- Pt2PdSi (C2/m): DFT (r2SCAN) cell volume V 235.5 Å³, number of atoms in the cell 16, volume per atom 14.72 Å³
- zinc telluride (ZnTe) (P6_3/mmc): PET-MAD-S 1.6 (machine-learned potential) cell volume V (4 atoms) 117.8 Å³
- antifluorite Li2S (Fm-3m): DFT-PBE cell volume V 186.0 Å³, number of atoms in the cell 12, volume per atom 15.50 Å³
- NaZr5Te10 (P-1): r2SCAN+rVV10 cell volume V 509.0 Å³, number of formula units Z 1, volume per atom 31.81 Å³
- Ge2Se3 (R-3m): r2SCAN+rVV10 cell volume V (hexagonal axes) 331.9 Å³, number of formula units Z 3, volume per atom 22.13 Å³
- YScMn2O6 (P-3m1): PET-OMat-S (machine-learned potential) cell volume V (10 atoms) 122.2 Å³, volume per atom 12.22 Å³
- D024 ZrPd3: vdW-DF3-opt2 cell volume V 255.2 Å³, number of atoms in the cell 16, volume per atom 15.95 Å³
- SrMnTc2O6 (Pc): r2SCAN+U cell volume V (20 atoms) 234.6 Å³, volume per atom 11.73 Å³
- AgH2Cl4 (P-1): r2SCAN+rVV10 cell volume V 145.5 Å³, number of atoms in the cell 7
- Ga2AlN2P (Cm): MACE-MPA-0 (machine-learned potential) cell volume V 338.1 Å³, number of formula units Z 4
- Na2ZnO2 (I4/mmm): DFT (LDA) cell volume V (10 atoms) 134.0 Å³
- SrPd2As2 (I4/mmm): hybrid DFT (HSE06) cell volume V 196.7 Å³, number of formula units Z 2
- Sr2AgZn (P4/mmm): DFT (r2SCAN) cell volume V 118.3 Å³, number of formula units Z 1
- antifluorite magnesium silicide: DFT-PBEsol cell volume V (12 atoms) 252.7 Å³
- NbCoSi (Pnma): DFT-PBEsol cell volume V (Z = 4) 156.4 Å³
- Ir2PtNi (Pmm2): DFT (r2SCAN) cell volume V 54.59 Å³, number of formula units Z 1
- B2 AuZn (Pm-3m): DFT-PBE cell volume V 32.32 Å³, number of atoms in the cell 2, volume per atom 16.16 Å³
- K2MgH3F (Immm): r2SCAN+D4 cell volume V 214.7 Å³, number of atoms in the cell 14
- Fe7Cu2 (Fmmm): DFT (r2SCAN) cell volume V (36 atoms) 421.6 Å³
- Sr3Cu2Ge3 (Pnma): DFT (r2SCAN) cell volume V 783.4 Å³, number of atoms in the cell 32
- D022 NbAl3 (I4/mmm): PET-MAD-S 1.6 (machine-learned potential) cell volume V (Z = 2) 126.1 Å³
- Pt3Te2 (R32): r2SCAN+rVV10 cell volume V (hexagonal axes) 313.9 Å³, number of formula units Z 3
- Ag2CuS2 (P2_1/c): DFT-PBEsol cell volume V (Z = 2) 173.1 Å³
- HfAu2CuZn2 (C2/m): HSEsol cell volume V 191.7 Å³, number of atoms in the cell 12
- KGeP (P6_3mc): DFT (r2SCAN) cell volume V 150.7 Å³, number of atoms in the cell 6, volume per atom 25.12 Å³
- ThIrAs (I4_1md): DFT-PBE cell volume V (12 atoms) 259.2 Å³
- ordered Mo3Sb0.5As0.5 (Pm-3): DFT (LDA) cell volume V 122.0 Å³, number of atoms in the cell 8
- PrEuTe2 (R-3m): r2SCAN+rVV10 cell volume V (hexagonal axes) 397.3 Å³, number of formula units Z 3, volume per atom 33.11 Å³
- RuPt8 (I4/mmm): DFT-PBEsol cell volume V 266.9 Å³, number of formula units Z 2
- SbP4 (P2/m): r2SCAN+rVV10 cell volume V 442.4 Å³, number of formula units Z 4
- Ti2CH (Fd-3m): DFT (r2SCAN) cell volume V (Z = 16) 631.7 Å³, volume per atom 9.870 Å³
- Na4BrCl3 (Pm-3m): MACE-MPA-0 (machine-learned potential) cell volume V 196.1 Å³, number of formula units Z 1